r2SCAN+U predicts that Ca4Mn2O7 (space group Cmce) has an isochoric molar heat capacity at 50 K of 34 J/(mol K), an isochoric molar heat capacity at 100 K of 109 J/(mol K), an isochoric molar heat capacity at 200 K of 212 J/(mol K), an isochoric molar heat capacity at 298 K of 260 J/(mol K), an isochoric molar heat capacity at 600 K of 306 J/(mol K) and an isochoric molar heat capacity at 1000 K of 317 J/(mol K).
DFT (r2SCAN) predicts that Y3CoAl3 (space group C2/m) has a distance to the convex hull of 37 meV per atom, a cohesive energy of 4.38 eV atom⁻¹, a density of states at the Fermi level of 0.65 per eV per atom, a bare electronic specific heat coefficient γ of 10.78 mJ/(mol K²) and a theoretical density of 4.34 g/cm³.
r2SCAN+rVV10 predicts that CaLaCo (space group C2/m, no. 12) has a distance to the convex hull of 121 meV per atom, a cohesive energy of 3.73 eV atom⁻¹, a density of states at the Fermi level of 0.77 per eV per atom, a bare electronic specific heat coefficient γ of 5.46 mJ/(mol K²) and a theoretical density of 4.47 g/cm³.
DFT (LDA) predicts that Hf2MoAg (space group Fm-3m) has a lowest ω$_{opt}$(Γ) (< 0 if imaginary) of 141.6 cm^-1, a linear CTE α$_{avg}$ (300 K) of 7.706 ppm/K, a Grüneisen coefficient at a temperature of 300 K of 1.706, a C$_{p}$(300 K) of 99.20 J/(mol K) and a 298.15 K entropy of 154.04 J/(mol K).
DFT (r2SCAN) gives Ni$_{2}$Pt (space group C2/m, no. 12) a distance to the convex hull of 38 meV per atom, a cohesive energy of 5.06 eV atom⁻¹, a density of states at the Fermi level of 1.15 per eV per atom, a bare electronic specific heat coefficient γ of 8.13 mJ/(mol K²), a theoretical density of 13.98 g/cm³ and an E$_{form}$ (SOC) of -0.061 eV atom⁻¹.
DFT (r2SCAN) gives FeNi3 (space group P63/mmc) a S$_{vib}$ at 50 K of 4.0 J/(mol K), a S$_{vib}$ at 100 K of 24.4 J/(mol K), a S$_{vib}$ at 200 K of 71.2 J/(mol K), a S$_{vib}$ at 298 K of 106.0 J/(mol K), a S$_{vib}$ at 600 K of 172.4 J/(mol K) and a S$_{vib}$ at 1000 K of 222.8 J/(mol K).
PBEsol+DMFT predicts that α-NbPd$_{3}$ ((110)-plane biaxial strain: -1.5%) has a Sommerfeld constant of 5.312 mJ/(mol K²).
Experimentally, TiO2 (phase not stated) has a standard entropy of 50.6 J/(mol K) (298 K). DFT (r2SCAN) predicts that TiO$_{2}$(B) (TiO2) (space group C2/m, no. 12) has a S$_{vib}$ at 50 K of 1.5 J/(mol K), a S$_{vib}$ at 100 K of 9.0 J/(mol K), a S$_{vib}$ at 200 K of 30.0 J/(mol K), a S$_{vib}$ at 298 K of 49.5 J/(mol K), a S$_{vib}$ at 600 K of 93.3 J/(mol K) and a S$_{vib}$ at 1000 K of 129.3 J/(mol K).
DFT (r2SCAN) gives ZrW6Mo (space group P4/mmm) a distance to the convex hull of 85 meV per atom, a cohesive energy of 7.36 eV atom⁻¹, a density of states at the Fermi level of 0.41 per eV per atom, a bare electronic specific heat coefficient γ of 7.68 mJ/(mol K²), a theoretical density of 16.33 g/cm³ and an E$_{form}$ (SOC) of 0.043 eV atom⁻¹.
DFT (r2SCAN) gives Mg$_{2}$IrCu (space group P4/mmm, no. 123) a distance to the convex hull of 55 meV per atom, a cohesive energy of 3.85 eV atom⁻¹, a density of states at the Fermi level of 0.30 per eV per atom, a bare electronic specific heat coefficient γ of 2.80 mJ/(mol K²), a theoretical density of 8.48 g/cm³ and an E$_{form}$ (SOC) of -0.223 eV atom⁻¹.
PBEsol+DMFT predicts that V$_{3}$SnSe$_{8}$ (space group P$\bar{3}$m1, no. 164) has a Sommerfeld constant of 44.65 mJ/(mol K²).
DFT (r2SCAN) predicts that W$_{2}$Rh$_{4}$Pt$_{3}$ (space group C2/m, no. 12) has a distance to the convex hull of 67 meV per atom, a cohesive energy of 6.29 eV atom⁻¹, a density of states at the Fermi level of 0.89 per eV per atom, a bare electronic specific heat coefficient γ of 18.81 mJ/(mol K²), a theoretical density of 17.15 g/cm³ and an E$_{form}$ (SOC) of -0.205 eV atom⁻¹.
PBEsol+DMFT predicts that SrRhCoAs$_{2}$ (space group I$\bar{4}$m2, no. 119) has a Sommerfeld constant of 13.235 mJ/(mol K²).
DFT (r2SCAN) gives Y$_{3}$Zn$_{8}$In (space group R3m, no. 160) a distance to the convex hull of 130 meV per atom, a cohesive energy of 2.52 eV atom⁻¹, a density of states at the Fermi level of 0.51 per eV per atom, a bare electronic specific heat coefficient γ of 14.5 mJ/(mol K²) and a theoretical density of 6.74 g/cm³.
PBEsol+DMFT gives Y3NiTe (space group P21/m) a Sommerfeld constant of 13.020 mJ/(mol K²).
PBEsol+DMFT predicts that Zr$_{2}$CrAg (space group P4/mmm, no. 123) ((001)-plane biaxial strain: -1%) has a Sommerfeld constant of 12.752 mJ/(mol K²).
PBEsol+DMFT gives Mg2Sc2RhAg3 (space group I4/mmm) a Sommerfeld constant of 12.784 mJ/(mol K²).
DFT (r2SCAN) gives YIn(PO$_{4}$)$_{2}$ (space group I$\bar{4}$m2, no. 119) an isochoric molar heat capacity at 50 K of 25 J/(mol K), an isochoric molar heat capacity at 100 K of 80 J/(mol K), an isochoric molar heat capacity at 200 K of 155 J/(mol K), an isochoric molar heat capacity at 298 K of 198 J/(mol K), an isochoric molar heat capacity at 600 K of 260 J/(mol K) and an isochoric molar heat capacity at 1000 K of 283 J/(mol K).
r2SCAN+U predicts that Mg$_{14}$NiMnO$_{16}$ (space group P4/mmm, no. 123) has an isochoric molar heat capacity at 50 K of 19 J/(mol K), an isochoric molar heat capacity at 100 K of 144 J/(mol K), an isochoric molar heat capacity at 200 K of 442 J/(mol K), an isochoric molar heat capacity at 298 K of 598 J/(mol K), an isochoric molar heat capacity at 600 K of 739 J/(mol K) and an isochoric molar heat capacity at 1000 K of 778 J/(mol K).
DFT (PBEsol) predicts that ScVB$_{4}$ (space group P6/mmm, no. 191) has a 298.15 K entropy of 60.00 J/(mol K).
PBEsol+DMFT predicts that Fe$_{2}$InB$_{2}$ (space group Cmmm, no. 65) has a Sommerfeld constant of 25.880 mJ/(mol K²).
DFT (r2SCAN) predicts that Pt9AuSn2 (space group P4/mmm) has a distance to the convex hull of 33 meV per atom, a cohesive energy of 5.32 eV atom⁻¹, a density of states at the Fermi level of 0.81 per eV per atom, a bare electronic specific heat coefficient γ of 22.9 mJ/(mol K²), a theoretical density of 18.79 g/cm³ and an E$_{form}$ (SOC) of -0.202 eV atom⁻¹.
r2SCAN+rVV10 gives TaSe$_{3}$ (space group P2$_{1}$/m, no. 11) a distance to the convex hull of 11 meV per atom, a cohesive energy of 4.86 eV atom⁻¹, a density of states at the Fermi level of 0.15 per eV per atom, a bare electronic specific heat coefficient γ of 1.44 mJ/(mol K²), a theoretical density of 8.00 g/cm³ and an E$_{form}$ (SOC) of -0.746 eV atom⁻¹.
r2SCAN+U gives GaCrWO6 (space group P42nm) a S$_{vib}$ at 50 K of 6.3 J/(mol K), a S$_{vib}$ at 100 K of 28.8 J/(mol K), a S$_{vib}$ at 200 K of 89.1 J/(mol K), a S$_{vib}$ at 298 K of 145.8 J/(mol K), a S$_{vib}$ at 600 K of 276.3 J/(mol K) and a S$_{vib}$ at 1000 K of 384.3 J/(mol K).